CeZnIn (P63/mmc), +1.5% biaxial strain in the (11-20) plane; hybrid DFT (HSE06) (remark: doubtful: the cells may be in different spin or electronic states, so their differences needn't come from the stated change); magnetic moment 0.47 μ_B/atom
orthorhombic Pt3IrW4 (Fmm2, No. 42); DFT (r2SCAN); average volume per atom 15.2 Å³/atom